DFT results

formula & symmetry & method & result & experimental value \\
\hline
Al6CrTi & P4/mmm & r2SCAN & formation energy relative to the convex hull 39 meV per atom; E_coh per atom 4.00 eV atom⁻¹; density of states at the Fermi energy 0.30 per eV per atom; band-structure Sommerfeld coefficient γ_band 5.60 mJ/(mol K²); density ρ 3.57 g cm⁻³ & - \\
zinc blende magnesium selenide (MgSe) & F-43m & PBEsol & average linear CTE at room temperature 4.766 ×10⁻⁶ K⁻¹; Grüneisen constant γ at room temperature 0.472; constant-pressure heat capacity at room temperature 46.06 J/(mol K); entropy at 298.15 K 66.22 J/(mol K) & MgSe (phase not stated): standard entropy 62.8 J/(mol K) (298 K); MgSe (rock salt, Fm-3m): heat capacity 47.98 J/(mol K) (298 K) \\